Calculated properties

scheelite-type O4VY (I41/a), Zr(Y) center | r²SCAN with HSE06 band edges (remark: further charges may be stable) | zero-phonon line for hole capture in charge state 0 3.37 eV | lattice reorganization energy λ (h⁺ capture, initial q = 0) 0.82 eV | mean phonon energy ħω for hole capture at q = 0 82 meV | lower bound on the Huang–Rhys factor S for hole capture in charge state 0 10.0 | crossing-point barrier for nonradiative multiphonon hole capture by the center in charge state 0 1.99 eV | peak photon energy emitted if hole capture by the 0 charge state is radiative 2.55 eV
Mg-Ta-Co compound MgTaCo2 (Fm-3m) | r²SCAN | Mg–Co nearest-neighbor distance 2.61 angstrom | Ta–Co nearest-neighbor distance 2.61 angstrom
Mn-Pt-Ga compound MnPt9Ga2 (P4/mmm) | r²SCAN | ρλ product along the least favorable axis 13.1 ×10⁻¹⁶ Ω m² | degree of spin polarization of the current 9 %
2H-MoS2 (P63/mmc), interstitial Ni, in the growth that favours it most | r²SCAN+rVV10 with HSE06 band edges (remark: further charges may be stable) | midgap formation energy 0.34 eV